First-principles data

Crystal	Symmetry	Functional	Result	measured
Sc3Ru3GeAs2	P-62m	r²SCAN	shear modulus 89.0 GPa; Young's modulus 226 GPa; Poisson coefficient 0.27; volumetric mass density 7.55 g/cm³; bulk modulus 166 GPa; universal elastic anisotropy (A$_{U}$) 0.01	-
orthorhombic AsBeK	#62	r²SCAN	shear modulus 14 GPa; Young's modulus 36 GPa	-
triclinic C$_{14}$H$_{20}$O$_{6}$	#2	r²SCAN+rVV10	shear modulus 4.6 GPa; Young's modulus 12.2 GPa; Poisson coefficient 0.32; volumetric mass density 1.34 g/cm³; bulk modulus 11.3 GPa; universal elastic anisotropy (A$_{U}$) 3.2	-
orthorhombic CaIrSb	#62	r²SCAN	shear modulus 38.6 GPa; Young's modulus 103 GPa; Poisson coefficient 0.34; volumetric mass density 9.07 g/cm³; bulk modulus 103 GPa; universal elastic anisotropy (A$_{U}$) 0.45	-
trigonal Au$_{5}$Ga$_{8}$K	#164	r²SCAN	shear modulus 13 GPa; Young's modulus 37 GPa	-
rhombohedral Li$_{23}$N$_{23}$Zr$_{12}$	#146	r²SCAN	shear modulus 111 GPa; Young's modulus 263 GPa	-
trigonal Au$_{4}$Ga$_{3}$Sb$_{3}$	#156	r²SCAN	shear modulus 11.3 GPa; Young's modulus 32.6 GPa; Poisson coefficient 0.44; volumetric mass density 10.2 g/cm³; bulk modulus 85.3 GPa; universal elastic anisotropy (A$_{U}$) 1.7	-
CoEr₃Si₃	#12	r²SCAN	shear modulus 72.8 GPa; Young's modulus 177 GPa; Poisson coefficient 0.22; volumetric mass density 8.07 g/cm³; bulk modulus 104 GPa; universal elastic anisotropy (A$_{U}$) 0.09	-
K4Si23	Pm-3n	r²SCAN	shear modulus 60 GPa; Young's modulus 144 GPa	-
tetragonal GeLi$_{2}$PbS$_{4}$	#121	r²SCAN	shear modulus 19.8 GPa; Young's modulus 51.1 GPa; Poisson coefficient 0.29; volumetric mass density 4.18 g/cm³; bulk modulus 41.2 GPa; universal elastic anisotropy (A$_{U}$) 0.48	density = 4.244 g/cm³ (tetragonal, 173 K, calculated from X-ray cell)
rhombohedral In$_{2}$MgTe$_{4}$	#166	r²SCAN+rVV10	shear modulus 13.3 GPa; Young's modulus 34.3 GPa; Poisson coefficient 0.29; volumetric mass density 5.31 g/cm³; bulk modulus 26.8 GPa; universal elastic anisotropy (A$_{U}$) 0.70	In2MgTe4 (β-Cu2HgI4 type, I-42m): density = 5.39 g/cm³
monoclinic Au$_{4}$Ba$_{3}$Si$_{4}$	#12	r²SCAN	shear modulus 29.0 GPa; Young's modulus 75.9 GPa; Poisson coefficient 0.31; volumetric mass density 8.12 g/cm³; bulk modulus 63.9 GPa; universal elastic anisotropy (A$_{U}$) 0.36	-
triclinic C$_{16}$H$_{28}$Cl$_{6}$MnN$_{4}$	#2	r²SCAN+rVV10	shear modulus 8.6 GPa; Young's modulus 22.8 GPa; Poisson coefficient 0.32; volumetric mass density 1.62 g/cm³; bulk modulus 19.2 GPa; universal elastic anisotropy (A$_{U}$) 1.5	-
rhombohedral InSe$_{2}$Y	#166	r²SCAN+rVV10	shear modulus 25 GPa; Young's modulus 63 GPa	-
tetragonal CaPt$_{2}$ScZn	#119	r²SCAN	shear modulus 27.3 GPa; Young's modulus 74.9 GPa; Poisson coefficient 0.37; volumetric mass density 8.91 g/cm³; bulk modulus 95.6 GPa; universal elastic anisotropy (A$_{U}$) 0.84	-
rhombohedral Se$_{2}$Te	#166	r²SCAN+rVV10	shear modulus 17.0 GPa; Young's modulus 42.9 GPa; Poisson coefficient 0.26; volumetric mass density 5.71 g/cm³; bulk modulus 26.8 GPa; universal elastic anisotropy (A$_{U}$) 2.1	-
rhombohedral FeI$_{12}$Y$_{7}$	#148	r²SCAN+rVV10	shear modulus 14.4 GPa; Young's modulus 35.3 GPa; Poisson coefficient 0.23; volumetric mass density 5.02 g/cm³; bulk modulus 21.8 GPa; universal elastic anisotropy (A$_{U}$) 0.12	-
β-CoGa	-	r²SCAN	shear modulus 92.7 GPa; Young's modulus 238 GPa; Poisson coefficient 0.29; volumetric mass density 9.17 g/cm³; bulk modulus 186 GPa; universal elastic anisotropy (A$_{U}$) 0.59	-
Cu6Au3Ge	P21/m	r²SCAN	shear modulus 26 GPa; Young's modulus 74 GPa	-
hexagonal Cs$_{6}$PbS$_{4}$	#186	r²SCAN+rVV10	shear modulus 6.0 GPa; Young's modulus 16.0 GPa; Poisson coefficient 0.34; volumetric mass density 4.35 g/cm³; bulk modulus 14.3 GPa; universal elastic anisotropy (A$_{U}$) 1.5	-
hexagonal AuScY	#189	r²SCAN	shear modulus 23.6 GPa; Young's modulus 64.5 GPa; Poisson coefficient 0.37; volumetric mass density 7.67 g/cm³; bulk modulus 81.5 GPa; universal elastic anisotropy (A$_{U}$) 4.5	-
cubic CV$_{3}$Zn$_{3}$	#227	r²SCAN	shear modulus 111 GPa; Young's modulus 276 GPa; Poisson coefficient 0.24; volumetric mass density 7.03 g/cm³; bulk modulus 176 GPa; universal elastic anisotropy (A$_{U}$) 0.01	-
tetragonal ReSi$_{4}$V$_{11}$	#115	r²SCAN	shear modulus 98 GPa; Young's modulus 255 GPa	-
cubic CoCr$_{4}$O$_{8}$Zn	#216	r²SCAN+U	shear modulus 77.4 GPa; Young's modulus 206 GPa; Poisson coefficient 0.33; volumetric mass density 5.27 g/cm³; bulk modulus 198 GPa; universal elastic anisotropy (A$_{U}$) 0.28	-